First-principles data

Q: What does r2SCAN+U give for K2TlPuCl6 [P21/c]?
A: The electric field gradient Vzz at K is 1.15 ×10²¹ V/m², the (Vxx − Vyy)/Vzz at the K site is 0.67, the absolute value of eQV_zz/h at the potassium nucleus is 1.68 MHz, the highest K NQR frequency is 0.899 MHz, the electric field gradient Vzz at Tl is -4.32 ×10²¹ V/m² and the (Vxx − Vyy)/Vzz at the Tl site is 0.58.

Task: estimate the DFT-r2SCAN result for SnCu3S4 [P-43m].
Answer: electric field gradient Vzz at Cu 0.84 ×10²¹ V/m², (Vxx − Vyy)/Vzz at the Cu site 0.00, absolute value of eQV_zz/h at the copper nucleus 4.45 MHz, highest Cu NQR frequency 2.22 MHz, electric field gradient Vzz at Sn 0.00 ×10²¹ V/m² and electric field gradient Vzz at S 10.8 ×10²¹ V/m²

Task: estimate the DFT-r2SCAN result for Ba2Ru3O10H [P212121].
Answer: electric field gradient Vzz at H 4.21 ×10²¹ V/m², (Vxx − Vyy)/Vzz at the H site 0.05, absolute value of eQV_zz/h at the hydrogen nucleus 0.291 MHz and highest H NQR frequency 0.222 MHz

Task: estimate the r2SCAN+rVV10 result for C8H10BaN4O8 [P-1].
Answer: electric field gradient Vzz at Ba -9.65 ×10²¹ V/m², (Vxx − Vyy)/Vzz at the Ba site 0.30, absolute value of eQV_zz/h at the barium nucleus 55.1 MHz and highest Ba NQR frequency 27.9 MHz

Q: What does DFT-r2SCAN give for SnAuSr [C2/m]?
A: The electric field gradient Vzz at Sr is 1.69 ×10²¹ V/m², the (Vxx − Vyy)/Vzz at the Sr site is 0.71, the absolute value of eQV_zz/h at the strontium nucleus is 12.4 MHz, the highest Sr NQR frequency is 1.98 MHz, the electric field gradient Vzz at Sn is 14.4 ×10²¹ V/m² and the (Vxx − Vyy)/Vzz at the Sn site is 0.13.

Q: What does DFT-r2SCAN give for TlCeCuS3 [Cmcm]?
A: The electric field gradient Vzz at Tl is 3.68 ×10²¹ V/m², the (Vxx − Vyy)/Vzz at the Tl site is 0.56, the electric field gradient Vzz at Cu is -0.68 ×10²¹ V/m², the (Vxx − Vyy)/Vzz at the Cu site is 0.40, the absolute value of eQV_zz/h at the copper nucleus is 3.61 MHz and the highest Cu NQR frequency is 1.85 MHz.

Q: What does DFT-r2SCAN give for InPd4Sr2Sb3 [P-4m2]?
A: The electric field gradient Vzz at Sr is 1.50 ×10²¹ V/m², the (Vxx − Vyy)/Vzz at the Sr site is 0.92, the absolute value of eQV_zz/h at the strontium nucleus is 11.0 MHz, the highest Sr NQR frequency is 1.71 MHz, the electric field gradient Vzz at In is -7.65 ×10²¹ V/m² and the (Vxx − Vyy)/Vzz at the In site is 0.00.

Q: What does DFT-r2SCAN give for IrRuSrP2 [I-4m2]?
A: The electric field gradient Vzz at Sr is -3.25 ×10²¹ V/m², the (Vxx − Vyy)/Vzz at the Sr site is 0.00, the absolute value of eQV_zz/h at the strontium nucleus is 24.0 MHz, the highest Sr NQR frequency is 4.00 MHz and the (Vxx − Vyy)/Vzz at the Ru site is 0.00.

Task: estimate the DFT-r2SCAN result for Nb2MnRh9 [P4/mmm].
Answer: electric field gradient Vzz at Nb -0.64 ×10²¹ V/m², (Vxx − Vyy)/Vzz at the Nb site 0.00, absolute value of eQV_zz/h at the niobium nucleus 4.92 MHz, highest Nb NQR frequency 0.821 MHz, electric field gradient Vzz at Mn 0.30 ×10²¹ V/m² and (Vxx − Vyy)/Vzz at the Mn site 0.00

Task: estimate the r2SCAN+U result for Ca3Ge3Mo2O12 [Ia-3d].
Answer: electric field gradient Vzz at Ca -2.32 ×10²¹ V/m², (Vxx − Vyy)/Vzz at the Ca site 0.25, absolute value of eQV_zz/h at the calcium nucleus 2.28 MHz, highest Ca NQR frequency 0.486 MHz, electric field gradient Vzz at Ge -4.18 ×10²¹ V/m² and (Vxx − Vyy)/Vzz at the Ge site 0.00

Task: estimate the r2SCAN+U result for IrCu2Cs2O6 [R-3m].
Answer: electric field gradient Vzz at Cs 2.33 ×10²¹ V/m², (Vxx − Vyy)/Vzz at the Cs site 0.00, absolute value of eQV_zz/h at the cesium nucleus 0.194 MHz, highest Cs NQR frequency 0.041 MHz, electric field gradient Vzz at Cu 4.24 ×10²¹ V/m² and (Vxx − Vyy)/Vzz at the Cu site 0.00

Q: What does DFT-r2SCAN give for La4CoIr [Cmmm]?
A: The electric field gradient Vzz at Co is -5.58 ×10²¹ V/m², the (Vxx − Vyy)/Vzz at the Co site is 0.63, the absolute value of eQV_zz/h at the cobalt nucleus is 56.6 MHz and the highest Co NQR frequency is 11.6 MHz.